Computed values

| Compound | Symmetry | System | Method | Remark | Result |
|---|---|---|---|---|---|
| Cs₃Rb₃AlF₈ | R-3m, No. 166 | - | r2SCAN | - | (ρλ)_max (worst transport axis) 292 ×10⁻¹⁶ Ω m²; spin polarisation of the current -6 % |
| Rh₂GeAs | P2₁/m, No. 11 | - | r2SCAN | - | unscreened plasma frequency 3.57 eV; RMS Fermi velocity 6.72 ×10⁵ m/s; ρ0λ product 26.6 ×10⁻¹⁶ Ω m²; lowest plasma frequency ωp 2.21 eV; max. plasma freq. 4.85 eV; resistivity–mean free path product along the best axis 14.8 ×10⁻¹⁶ Ω m² |
| Y₆PSe₂S₃ | C2/m, No. 12 | - | r2SCAN | - | visible transmittance T_vis at a film thickness of 10 nm 79 %; bandwidth of hyperbolic dispersion 0.00 eV; avg. Im ε_inter for λ from 800 to 2500 nm 27 |
| NbRhGe | Pnma, No. 62 | - | HSE06+SOC | - | c-axis electrical conductivity per relaxation time σ/τ of the undoped material at 300 K 42 ×10¹⁸ per Ω m s; c-axis electrical conductivity per relaxation time σ/τ of the undoped material at 600 K 44 ×10¹⁸ per Ω m s; c-axis electrical conductivity per relaxation time σ/τ of the undoped material at 900 K 46 ×10¹⁸ per Ω m s |
| Eu2InSbO7 | Imma | - | HSE06 | - | calculated lowest direct bandgap 2.62 eV |
| amorphous Zr57Mg43 oxide | - | - | r2SCAN+rVV10 | a learned potential made the glass | density 4.591 g/cc; Young's modulus E 128.398 GPa; mean coordination of the cations 5.659; avg. bond length 2.086 angstrom; energy of formation -3.395 eV atom⁻¹ |
| Ag₂SO₄ | I-42m, No. 121 | - | r2SCAN | - | rms thermal displacement of Ag atoms parallel to c at 298 K 0.197 angstrom; √⟨u_⊥c²⟩ of Ag at 298 K 0.144 angstrom; rms thermal displacement of S atoms parallel to c at 298 K 0.169 angstrom; √⟨u_⊥c²⟩ of S at 298 K 0.120 angstrom; rms thermal displacement of O atoms parallel to c at 298 K 0.228 angstrom; √⟨u_⊥c²⟩ of O at 298 K 0.165 angstrom |
| P63/mmc WSe2(0001) on Pm-3m PbTiO3(100) | - | - | r2SCAN+rVV10 with HSE06 band edges | - | ΔEv (WSe₂ relative to PbTiO₃) 0.95 eV; ΔEc (WSe₂ relative to PbTiO₃) -0.34 eV |
| CuPd(110)/tugarinovite-type MoO₂(100) interface | - | - | r2SCAN+rVV10 | - | interfacial cleavage energy 1.67 J/m^2; work of adhesion (lesser of the work of separation and twice the metal surface energy) 1.67 J/m^2; wetting angle 98 degrees; film–substrate separation 1.85 angstrom |
| Pt2Sn | Pnma | - | r2SCAN | - | absorption cross section per unit volume of a small sphere in water from 400 to 700 nm 15 μm²/μm³; absorption cross section per unit volume of a small sphere in water from 700 to 1350 nm 4.8 μm²/μm³ |
| quadruple perovskite SrCu₃Ru₄O₁₂ | - | - | r2SCAN | - | reflectivity at 450 nm 24 %; reflectivity at 550 nm 26 %; reflectivity at 633 nm 27 %; reflectivity at 650 nm 26 % |
| SnS | Fddd | - | r2SCAN+rVV10 | - | first-neighbor distance r(Sn–S) 2.65 angstrom |
| Cu₃Fe₃Sc₅CrO₁₅ | P31m, No. 157 | - | r2SCAN+U | - | energy gain of the lowest magnetic state found (collinear or noncollinear) over the trial's own order 12.0 meV per magnetic atom; energy gain of noncollinear order at fixed geometry 13.9 meV per magnetic atom; noncollinear stabilization energy relative to the most stable collinear configuration 12.0 meV per magnetic atom; E(lowest coplanar or collinear) − E(noncoplanar) 0.0 meV per magnetic atom; stabilization energy of the lowest collinear or noncollinear state relative to the ferromagnet 198 meV per magnetic atom |
| InAl₂Sb₃ | P6₃mc, No. 186 | H at an interstitial site (Hᵢ) | the study of a defect (r2SCAN+rVV10, against HSE06's band edges) | - | defect formation energy E_f (EF at midgap, most favorable chemical potentials) 1.36 eV |
| VCu₅ | P2/m, No. 10 | - | r2SCAN | - | mean density of states in a window of roughly ±0.4 eV centred on EF 0.549 states/eV per atom; spin polarization around the Fermi energy 24.59 %; largest single-site spin moment (m_max) 2.088 μB |
| BaAg₆Sn₆ | Immm, No. 71 | - | r2SCAN | - | density of states at the Fermi level 0.32 per eV per atom |